The (103) face of HfTi$_{2}$N$_{2}$ (hafnium titanium nitride) (Immm, #71) was studied in DFT-r2SCAN (remark: on (103), next to Hf and Ti), where its r²SCAN co-adsorption energy of adjacent H$_{2}$O fragments equals -2.56 eV.
intermetallic CaPdZn$_{3}$ (Cmcm, #63) was studied in DFT-r2SCAN, where its average Ca Bader charge equals 1.43 e, its average Pd Bader charge equals -0.98 e and its average Zn Bader charge equals -0.15 e.
RbAgCdTe2 (Pnma) was studied in Boltzmann equation in r2SCAN+rVV10, where its average relative linewidth ⟨Γ/ω⟩ at 300 K from the r2SCAN phonon Boltzmann equation equals 8.15 %.
Within WC, intermetallic Au$_{4}$CuZnGa$_{2}$ (P4/mmm, #123) (lattice fixed to that of Rh$_{4}$CuZnGa$_{2}$) is found to have a D(E) averaged from about 0.2 eV below to about 0.2 eV above E$_{F}$ of 0.234 states/eV per atom.
InYZn (P-62m) was studied in PET-OMAD-S (machine-learned potential), where its cell volume per atom equals 21.5 Å³ per atom.
Within DFT-r2SCAN, Sr2ZrTiO6 (P4/mmm) is found to have a mass density of 5.164 g/cc, a mean NN distance of 2.143 Å, a cell parameter a of 4.052 Å, a unit cell dimension c of 8.036 Å and a mean bond length between the Sr site and its 12 nearest neighbours of 2.858 Å.
Positive charge carriers (holes) in NbOF$_{3}$ (niobium oxytrifluoride) (Cmcm, #63) was studied in r2SCAN + spin-orbit coupling, where its (S²σ/τ)_max at T = 300 K equals 18 ×10¹⁰ W/(m K² s), its (S²σ/τ)_max at T = 600 K equals 36 ×10¹⁰ W/(m K² s) and its (S²σ/τ)_max at T = 900 K equals 48 ×10¹⁰ W/(m K² s).
B4 magnesium selenide was studied in DFT-r2SCAN, where its static dielectric constant ε$_{0}$ equals 6.7.